formula	symmetry	method	result
tetragonal Al1 Mg8	I4/mmm, No. 139	r2SCAN meta-GGA	ΔE$_{hull}$ 21 meV atom⁻¹; crystal binding energy relative to isolated atoms 1.90 eV per atom; N(E$_F$) 0.36 per eV per atom; γ$_{band}$ 7.56 mJ/(mol K²); density ρ 1.87 g/cm^3
Sc2MgRh	P4/mmm	r2SCAN meta-GGA	ΔE$_{hull}$ 10 meV atom⁻¹; crystal binding energy relative to isolated atoms 4.35 eV per atom; N(E$_F$) 0.68 per eV per atom; γ$_{band}$ 6.36 mJ/(mol K²); density ρ 4.51 g/cm^3
Pt3Ge4	R-3m	r2SCAN meta-GGA	ΔE$_{hull}$ 54 meV atom⁻¹; crystal binding energy relative to isolated atoms 5.02 eV per atom; N(E$_F$) 0.29 per eV per atom; γ$_{band}$ 4.76 mJ/(mol K²); density ρ 11.77 g/cm^3; formation energy E$_f$ calculated with spin–orbit coupling (SOC) -0.352 eV per atom
tetragonal As1 Fe2 P1 Sr1	I4mm, No. 107	r2SCAN meta-GGA	ΔE$_{hull}$ 5 meV atom⁻¹; crystal binding energy relative to isolated atoms 4.19 eV per atom; N(E$_F$) 0.10 per eV per atom; γ$_{band}$ 1.20 mJ/(mol K²); density ρ 5.37 g/cm^3
Ac3NiGa2O9	P-3m1	r2SCAN+U	ΔE$_{hull}$ 20 meV atom⁻¹; N(E$_F$) 0.08 per eV per atom; γ$_{band}$ 2.7 mJ/(mol K²); density ρ 9.30 g/cm^3; formation energy E$_f$ calculated with spin–orbit coupling (SOC) -2.836 eV per atom
monoclinic Cu1 Ga3 Sc3	C2/m, No. 12	r2SCAN meta-GGA	ΔE$_{hull}$ 11 meV atom⁻¹; crystal binding energy relative to isolated atoms 4.12 eV per atom; N(E$_F$) 0.63 per eV per atom; γ$_{band}$ 10.50 mJ/(mol K²); density ρ 5.25 g/cm^3
CaNi2Ga	R-3m	r2SCAN meta-GGA	ΔE$_{hull}$ 1 meV atom⁻¹; crystal binding energy relative to isolated atoms 3.94 eV per atom; N(E$_F$) 0.51 per eV per atom; γ$_{band}$ 4.84 mJ/(mol K²); density ρ 6.14 g/cm^3
hexagonal Fe1 Lu6 Sb2	P$\bar{6}$2m, No. 189	r2SCAN meta-GGA	ΔE$_{hull}$ 0.0 meV atom⁻¹; crystal binding energy relative to isolated atoms 4.55 eV per atom; N(E$_F$) 0.56 per eV per atom; γ$_{band}$ 11.88 mJ/(mol K²); density ρ 9.94 g/cm^3; formation energy E$_f$ calculated with spin–orbit coupling (SOC) -0.585 eV per atom
tetragonal Bi1 Ca3 Te4	I4/mmm, No. 139	r2SCAN+rVV10	ΔE$_{hull}$ 84 meV atom⁻¹; crystal binding energy relative to isolated atoms 3.82 eV per atom; N(E$_F$) 0.10 per eV per atom; γ$_{band}$ 1.84 mJ/(mol K²); density ρ 5.33 g/cm^3; formation energy E$_f$ calculated with spin–orbit coupling (SOC) -1.430 eV per atom
cubic C1 Mg1 Ti3	Pm$\bar{3}$m, No. 221	r2SCAN meta-GGA	ΔE$_{hull}$ 66 meV atom⁻¹; crystal binding energy relative to isolated atoms 5.06 eV per atom; N(E$_F$) 0.56 per eV per atom; γ$_{band}$ 6.65 mJ/(mol K²); density ρ 3.90 g/cm^3
tetragonal Cd1 Ru4 Sc5	P4/mmm, No. 123	r2SCAN meta-GGA	ΔE$_{hull}$ 0.0 meV atom⁻¹; crystal binding energy relative to isolated atoms 5.21 eV per atom; N(E$_F$) 0.57 per eV per atom; γ$_{band}$ 13.3 mJ/(mol K²); density ρ 7.06 g/cm^3
SnBiSb	P3m1	r2SCAN+rVV10	ΔE$_{hull}$ 64 meV atom⁻¹; crystal binding energy relative to isolated atoms 2.88 eV per atom; N(E$_F$) 0.53 per eV per atom; γ$_{band}$ 3.72 mJ/(mol K²); density ρ 8.23 g/cm^3; formation energy E$_f$ calculated with spin–orbit coupling (SOC) 0.055 eV per atom
tetragonal Ag6 Cu1 Se4	I$\bar{4}$2m, No. 121	r2SCAN meta-GGA	ΔE$_{hull}$ 57 meV atom⁻¹; crystal binding energy relative to isolated atoms 2.93 eV per atom; N(E$_F$) 0.30 per eV per atom; γ$_{band}$ 7.9 mJ/(mol K²); density ρ 7.80 g/cm^3
RhPtCu	P3m1	r2SCAN meta-GGA	ΔE$_{hull}$ 70 meV atom⁻¹; crystal binding energy relative to isolated atoms 5.06 eV per atom; N(E$_F$) 0.92 per eV per atom; γ$_{band}$ 6.51 mJ/(mol K²); density ρ 14.58 g/cm^3; formation energy E$_f$ calculated with spin–orbit coupling (SOC) -0.048 eV per atom
LaPt3Al6	P21/m	r2SCAN meta-GGA	ΔE$_{hull}$ 79 meV atom⁻¹; crystal binding energy relative to isolated atoms 5.22 eV per atom; N(E$_F$) 0.35 per eV per atom; γ$_{band}$ 8.3 mJ/(mol K²); density ρ 8.08 g/cm^3; formation energy E$_f$ calculated with spin–orbit coupling (SOC) -0.965 eV per atom
hexagonal Ba3 Mn2 O9 Sc1	P6$_3$/mmc, No. 194	r2SCAN+U	ΔE$_{hull}$ 4 meV atom⁻¹; N(E$_F$) 0.38 per eV per atom; γ$_{band}$ 13.3 mJ/(mol K²); density ρ 5.92 g/cm^3
monoclinic Ag2 Ba1 Mg3	C2/m, No. 12	r2SCAN meta-GGA	ΔE$_{hull}$ 33 meV atom⁻¹; crystal binding energy relative to isolated atoms 2.32 eV per atom; N(E$_F$) 0.50 per eV per atom; γ$_{band}$ 7.02 mJ/(mol K²); density ρ 4.46 g/cm^3
cubic Cu3 Mn4 O12 Sr1	Im$\bar{3}$, No. 204	r2SCAN+U	ΔE$_{hull}$ 16 meV atom⁻¹; N(E$_F$) 0.02 per eV per atom; γ$_{band}$ 1.0 mJ/(mol K²); density ρ 6.02 g/cm^3
Ni5PtAl6	Cmmm	r2SCAN meta-GGA	ΔE$_{hull}$ 20 meV atom⁻¹; crystal binding energy relative to isolated atoms 4.94 eV per atom; N(E$_F$) 0.38 per eV per atom; γ$_{band}$ 10.7 mJ/(mol K²); density ρ 7.36 g/cm^3; formation energy E$_f$ calculated with spin–orbit coupling (SOC) -0.724 eV per atom
SrPdBi2	Cmcm	r2SCAN+rVV10	ΔE$_{hull}$ 42 meV atom⁻¹; crystal binding energy relative to isolated atoms 3.51 eV per atom; N(E$_F$) 0.39 per eV per atom; γ$_{band}$ 3.64 mJ/(mol K²); density ρ 8.70 g/cm^3; formation energy E$_f$ calculated with spin–orbit coupling (SOC) -0.611 eV per atom
tetragonal In4 Mg5 Pd4	I4/m, No. 87	r2SCAN meta-GGA	ΔE$_{hull}$ 56 meV atom⁻¹; crystal binding energy relative to isolated atoms 3.12 eV per atom; N(E$_F$) 0.29 per eV per atom; γ$_{band}$ 8.8 mJ/(mol K²); density ρ 6.66 g/cm^3
orthorhombic B3 Co1 Cr1	Cmcm, No. 63	r2SCAN meta-GGA	ΔE$_{hull}$ 6 meV atom⁻¹; crystal binding energy relative to isolated atoms 5.68 eV per atom; N(E$_F$) 0.36 per eV per atom; γ$_{band}$ 4.20 mJ/(mol K²); density ρ 6.21 g/cm^3
cubic Cr2 Mn1 V1	F$\bar{4}$3m, No. 216	r2SCAN meta-GGA	ΔE$_{hull}$ 30 meV atom⁻¹; crystal binding energy relative to isolated atoms 3.80 eV per atom; N(E$_F$) 0.19 per eV per atom; γ$_{band}$ 1.76 mJ/(mol K²); density ρ 6.64 g/cm^3
monoclinic Bi5 Fe2 O12	C2/m, No. 12	r2SCAN meta-GGA	ΔE$_{hull}$ 43 meV atom⁻¹; crystal binding energy relative to isolated atoms 4.15 eV per atom; N(E$_F$) 0.20 per eV per atom; γ$_{band}$ 9.1 mJ/(mol K²); density ρ 8.61 g/cm^3; formation energy E$_f$ calculated with spin–orbit coupling (SOC) -1.138 eV per atom
tetragonal Pt1 Rh2 V3	P4/mmm, No. 123	r2SCAN meta-GGA	ΔE$_{hull}$ 45 meV atom⁻¹; crystal binding energy relative to isolated atoms 5.57 eV per atom; N(E$_F$) 0.92 per eV per atom; γ$_{band}$ 12.96 mJ/(mol K²); density ρ 11.19 g/cm^3; formation energy E$_f$ calculated with spin–orbit coupling (SOC) -0.473 eV per atom
tetragonal Al2 Mg2 Y1	I4/mmm, No. 139	r2SCAN meta-GGA	ΔE$_{hull}$ 131 meV atom⁻¹; crystal binding energy relative to isolated atoms 3.16 eV per atom; N(E$_F$) 0.32 per eV per atom; γ$_{band}$ 3.75 mJ/(mol K²); density ρ 2.83 g/cm^3
Zr4SnN3	P63/mmc	r2SCAN meta-GGA	ΔE$_{hull}$ 37 meV atom⁻¹; crystal binding energy relative to isolated atoms 6.62 eV per atom; N(E$_F$) 0.36 per eV per atom; γ$_{band}$ 6.80 mJ/(mol K²); density ρ 7.45 g/cm^3; formation energy E$_f$ calculated with spin–orbit coupling (SOC) -1.577 eV per atom
hexagonal Cu6 Mg1 Zr2	P6/mmm, No. 191	r2SCAN meta-GGA	ΔE$_{hull}$ 109 meV atom⁻¹; crystal binding energy relative to isolated atoms 4.12 eV per atom; N(E$_F$) 0.55 per eV per atom; γ$_{band}$ 11.61 mJ/(mol K²); density ρ 7.29 g/cm^3
orthorhombic As1 Ru1 Zr1	Pnma, No. 62	r2SCAN meta-GGA	ΔE$_{hull}$ 0.0 meV atom⁻¹; crystal binding energy relative to isolated atoms 5.90 eV per atom; N(E$_F$) 0.62 per eV per atom; γ$_{band}$ 4.41 mJ/(mol K²); density ρ 8.98 g/cm^3
orthorhombic Ni4 Si4 Y3	Immm, No. 71	r2SCAN meta-GGA	ΔE$_{hull}$ 0.0 meV atom⁻¹; crystal binding energy relative to isolated atoms 5.37 eV per atom; N(E$_F$) 0.61 per eV per atom; γ$_{band}$ 15.7 mJ/(mol K²); density ρ 5.61 g/cm^3
orthorhombic Ga3 Sc4 Si1	Pmm2, No. 25	r2SCAN meta-GGA	ΔE$_{hull}$ 4 meV atom⁻¹; crystal binding energy relative to isolated atoms 4.39 eV per atom; N(E$_F$) 0.71 per eV per atom; γ$_{band}$ 13.44 mJ/(mol K²); density ρ 4.45 g/cm^3
orthorhombic Cu3 Ga8 Mg3	Immm, No. 71	r2SCAN meta-GGA	ΔE$_{hull}$ 31 meV atom⁻¹; crystal binding energy relative to isolated atoms 2.95 eV per atom; N(E$_F$) 0.20 per eV per atom; γ$_{band}$ 6.7 mJ/(mol K²); density ρ 5.98 g/cm^3